When the strontium tungsten phosphide SrW<sub>2</sub>P<sub>2</sub> [P-6m2, hexagonal] is calculated with DFT (PBE), the conventional cell volume (Z = 3) is 353.2 Å³.

We ran DFT (r2SCAN) on ScCuPb [P-62m] and found that its conventional cell volume (9 atoms) is 179.5 Å³ and its volume per atom is 19.95 Å³.

We ran rev-vdW-DF2 on h-BN [P63/mmc] and found that its conventional cell volume is 35.49 Å³ and its number of formula units Z is 2.

When ordered HfS<sub>2</sub>Br<sub>1.5</sub>Cl<sub>0.5</sub> [P1, triclinic] is calculated with r2SCAN+D3(BJ), the conventional cell volume (10 atoms) is 254.3 Å³ and the volume per atom is 25.43 Å³.